Simulation summary

Within DFT (LDA), brucite MgH₂O₂ (space group No. 164) ((0001) biaxial strain, ε = +1%) is found to have a computed band gap of 4.6 eV. MnInAs (space group No. 129) was studied in DFT-PBE, where its computed band gap equals 0.0 eV.